First-principles data

compound, symmetry, case, method, isomer shift against a source of ¹⁸⁹Ir (Os) [mm/s]
sodium strontium osmium oxide NaSr2OsO6, No. 14, 189Os Mössbauer spectrum, r2SCAN meta-GGA, -1.98
Tl2PbOsO6, R-3, 189Os Mössbauer spectrum, r2SCAN meta-GGA, -2.19
Na3OsO4(OH)2, No. 11, 189Os Mössbauer spectrum, r2SCAN meta-GGA, -2.07
strontium cobalt osmium oxide Sr2CoOsO6, No. 2, 189Os Mössbauer spectrum, r2SCAN meta-GGA, -0.77
OsBrCl3, No. 14, 189Os Mössbauer spectrum, r2SCAN+rVV10, 1.07
CeOsP2, R-3m, 189Os Mössbauer spectrum, r2SCAN meta-GGA, 0.36
actinium silver osmium oxide Ac2AgOsO8, No. 2, 189Os Mössbauer spectrum, r2SCAN meta-GGA, -2.16